Simulation summary

Compound  Symmetry  Functional  Result
Na3CaYS4  P-43m  DFT (PBEsol)  cell volume V (Z = 1) 240.4 Å³
rhombohedral Zn3Tl2Se6  R3, #146  r2SCAN meta-GGA  cell volume V (hexagonal axes, Z = 3) 861.9 Å³; volume per atom 26.12 Å³
hexagonal MoVP2Cl2  P-6m2, #187  r2SCAN+rVV10  cell volume V (Z = 1) 103.1 Å³
orthorhombic Y4AsP2Sb  Cmmm, #65  DFT (PBEsol)  cell volume V 385.2 Å³; number of formula units Z 2
cubic MgO  F-43m, #216  DFT (PBE)  cell volume V (8 atoms) 101.0 Å³; volume per atom 12.63 Å³
tetragonal GeCSi6  P-42m, #111  DFT (PBEsol)  cell volume V 140.0 Å³; number of atoms in the cell 8
CaLaCd2  Fm-3m  r2SCAN meta-GGA  cell volume V (Z = 4) 465.8 Å³
beta-CuGaO2  -  r2SCAN meta-GGA  cell volume V 188.3 Å³; number of atoms in the cell 16; volume per atom 11.77 Å³
InAlPSb  P-4m2  r2SCAN meta-GGA  cell volume V 218.4 Å³; number of formula units Z 2; volume per atom 27.30 Å³
Hf2NiGe2PS  P4/nmm  r2SCAN meta-GGA  cell volume V (14 atoms) 222.7 Å³
Cs2SnI6  Fm-3m  r2SCAN meta-GGA  cell volume V 1661 Å³; number of atoms in the cell 36; volume per atom 46.13 Å³
tetragonal SrPd2Ge2  I4/mmm, #139  DFT-LDA  cell volume V 190.6 Å³; number of formula units Z 2
Cd2Zn2S3Se  P3m1  PET-OMat-S (machine-learned potential)  cell volume V (8 atoms) 191.6 Å³
orthorhombic Al2TaN3O  Immm, #71  MACE-MPA-0 (machine-learned potential)  cell volume V 172.8 Å³; number of formula units Z 2
tetragonal LaRuPtSi2  P4/nmm, #129  SevenNet-l3i5 (machine-learned potential)  cell volume V 181.3 Å³; number of formula units Z 2; volume per atom 18.13 Å³
monoclinic Ti8O11  Cm, #8  r2SCAN+U  cell volume V (Z = 2) 417.2 Å³
rhombohedral Ti6CN6  R-3, #148  r2SCAN meta-GGA  cell volume V (hexagonal axes) 393.1 Å³; number of formula units Z 3
W3Mo4  Fmm2  r2SCAN meta-GGA  cell volume V (28 atoms) 442.9 Å³
Cs2LaF5  I-4m2  r2SCAN meta-GGA  cell volume V (16 atoms) 409.8 Å³
CsBeBrCl2  Cc  r2SCAN meta-GGA  cell volume V (20 atoms) 627.8 Å³
trigonal Pb4SSeTe2  P3m1, #156  TM  cell volume V 304.0 Å³; number of atoms in the cell 8
orthorhombic SrAu2Ge2  Fmmm, #69  r2SCAN meta-GGA  cell volume V (20 atoms) 428.8 Å³
TiPd austenite  -  DFT (PBE)  cell volume V 31.97 Å³; number of atoms in the cell 2
cubic PtGeTe  P2_13, #198  PET-MAD-S 1.6 (machine-learned potential)  cell volume V (Z = 4) 249.9 Å³
tetragonal TiPd6Hg  P4/mmm, #123  r2SCAN meta-GGA  cell volume V (8 atoms) 123.8 Å³
monoclinic LaYMo2N6  Pm, #6  DFT (PBEsol)  cell volume V (Z = 1) 158.3 Å³
orthorhombic Ta3W5  Pmm2, #25  PET-OMAD-S (machine-learned potential)  cell volume V 133.0 Å³; number of atoms in the cell 8
monoclinic CaGa2Se4  Cc, #9  r2SCAN+D3  cell volume V 708.4 Å³; number of formula units Z 4; volume per atom 25.30 Å³
orthorhombic KNiCl3  Pnma, #62  r2SCAN+U  cell volume V 445.8 Å³; number of atoms in the cell 20; volume per atom 22.29 Å³
rhombohedral CdPb4S4Se  R3m, #160  DFT (PBEsol)  cell volume V (hexagonal axes) 748.6 Å³; number of formula units Z 3; volume per atom 24.95 Å³
orthorhombic Ag2Cu3Al8  Cmmm, #65  MACE-MPA-0 (machine-learned potential)  cell volume V (Z = 2) 433.7 Å³
cubic Mn2VAl  Fm-3m, #225  r2SCAN meta-GGA  cell volume V 221.9 Å³; number of formula units Z 4